First-principles data

Ir₃Si₇ in Im-3m | r2SCAN + spin-orbit coupling | VB spin splitting: 0.00 meV | valence-band spin-splitting strength αv: 0.00 eV Å | conduction-electron spin splitting: 0.00 meV | spin-splitting coefficient α for conduction electrons: 0.00 eV Å
Na₃PaGe₂Te₆ in C2/m | r2SCAN + spin-orbit coupling | VB spin splitting: 0.00 meV | valence-band spin-splitting strength αv: 0.00 eV Å | conduction-electron spin splitting: 0.00 meV | spin-splitting coefficient α for conduction electrons: 0.00 eV Å
Rb₂K₂ZnAs₂ in R-3m | r2SCAN + spin-orbit coupling | VB spin splitting: 0.00 meV | valence-band spin-splitting strength αv: 0.00 eV Å | conduction-electron spin splitting: 0.00 meV | spin-splitting coefficient α for conduction electrons: 0.00 eV Å
LiBeBO₃ in P-1 | r2SCAN + spin-orbit coupling | VB spin splitting: 0.00 meV | valence-band spin-splitting strength αv: 0.00 eV Å | conduction-electron spin splitting: 0.00 meV | spin-splitting coefficient α for conduction electrons: 0.00 eV Å
K2BeSnS4 in I-4 | r2SCAN + spin-orbit coupling | VB spin splitting: 0.00 meV | conduction-electron spin splitting: 0.00 meV
NaYCr₂O₈ in I-4m2 | r2SCAN + spin-orbit coupling | VB spin splitting: 0.00 meV | conduction-electron spin splitting: 0.00 meV
Y(SeO3)F in P-1 | r2SCAN + spin-orbit coupling | VB spin splitting: 0.00 meV | valence-band spin-splitting strength αv: 0.00 eV Å | conduction-electron spin splitting: 0.00 meV | spin-splitting coefficient α for conduction electrons: 0.00 eV Å
RbSrNbSe₄ in P2₁/m | r2SCAN + spin-orbit coupling | VB spin splitting: 0.00 meV | valence-band spin-splitting strength αv: 0.00 eV Å | conduction-electron spin splitting: 0.00 meV | spin-splitting coefficient α for conduction electrons: 0.00 eV Å
K₆H₂ClF₃ in C2/m | r2SCAN + spin-orbit coupling | VB spin splitting: 0.00 meV | valence-band spin-splitting strength αv: 0.00 eV Å | conduction-electron spin splitting: 0.00 meV | spin-splitting coefficient α for conduction electrons: 0.00 eV Å
Ta₃TeI₄Br₃ in P3m1 | r2SCAN + spin-orbit coupling | VB spin splitting: 10 meV | valence-band spin-splitting strength αv: 0.14 eV Å | conduction-electron spin splitting: 25 meV
PbHg₂O₄ in C2/m | r2SCAN + spin-orbit coupling | VB spin splitting: 0.00 meV | valence-band spin-splitting strength αv: 0.00 eV Å | conduction-electron spin splitting: 0.00 meV | spin-splitting coefficient α for conduction electrons: 0.00 eV Å
LuAcS₃ in Cmcm | r2SCAN + spin-orbit coupling | VB spin splitting: 0.00 meV | valence-band spin-splitting strength αv: 0.00 eV Å | conduction-electron spin splitting: 0.00 meV | spin-splitting coefficient α for conduction electrons: 0.00 eV Å
Ni₃V₂Se₈ in Pbam | r2SCAN + spin-orbit coupling | VB spin splitting: 0.00 meV | valence-band spin-splitting strength αv: 0.00 eV Å | conduction-electron spin splitting: 0.00 meV | spin-splitting coefficient α for conduction electrons: 0.00 eV Å
Rb2Y2TeS3 in P3m1 | r2SCAN + spin-orbit coupling | VB spin splitting: 0.00 meV | conduction-electron spin splitting: 0.00 meV
BaH2At in Fmmm | r2SCAN + spin-orbit coupling | VB spin splitting: 0.00 meV | valence-band spin-splitting strength αv: 0.00 eV Å | conduction-electron spin splitting: 0.00 meV | spin-splitting coefficient α for conduction electrons: 0.00 eV Å
CdS₆I₂ in C2/m | r2SCAN + spin-orbit coupling | VB spin splitting: 0.00 meV | valence-band spin-splitting strength αv: 0.00 eV Å | conduction-electron spin splitting: 0.00 meV | spin-splitting coefficient α for conduction electrons: 0.00 eV Å
Ra₃V₂S₈ in R-3m | r2SCAN + spin-orbit coupling | VB spin splitting: 0.00 meV | valence-band spin-splitting strength αv: 0.00 eV Å | conduction-electron spin splitting: 0.00 meV | spin-splitting coefficient α for conduction electrons: 0.00 eV Å
C₁₄H₂₄N₆O₁₂S₂Zn in P-1 | r2SCAN + spin-orbit coupling | VB spin splitting: 0.00 meV | valence-band spin-splitting strength αv: 0.00 eV Å | conduction-electron spin splitting: 0.00 meV | spin-splitting coefficient α for conduction electrons: 0.00 eV Å
Ba₂Sr₃CaTe₆ in C2/m | r2SCAN + spin-orbit coupling | VB spin splitting: 0.00 meV | valence-band spin-splitting strength αv: 0.00 eV Å | conduction-electron spin splitting: 0.00 meV | spin-splitting coefficient α for conduction electrons: 0.00 eV Å
C₁₀H₁₆N₈O₃ in I4₁ | r2SCAN + spin-orbit coupling | VB spin splitting: 0.00 meV | conduction-electron spin splitting: 0.00 meV
NbOF₃ in P2₁2₁2₁ | r2SCAN + spin-orbit coupling | VB spin splitting: 0.00 meV | conduction-electron spin splitting: 0.00 meV
C₈H₁₂BrN₃O₃S in P2₁ | r2SCAN + spin-orbit coupling | VB spin splitting: 0.00 meV | conduction-electron spin splitting: 0.00 meV
BaZn₂(PO₄)₂ in P2₁/c | r2SCAN + spin-orbit coupling | VB spin splitting: 0.00 meV | valence-band spin-splitting strength αv: 0.00 eV Å | conduction-electron spin splitting: 0.00 meV | spin-splitting coefficient α for conduction electrons: 0.00 eV Å
RbKNaBP₂ in C2/m | r2SCAN + spin-orbit coupling | VB spin splitting: 0.00 meV | valence-band spin-splitting strength αv: 0.00 eV Å | conduction-electron spin splitting: 0.00 meV | spin-splitting coefficient α for conduction electrons: 0.00 eV Å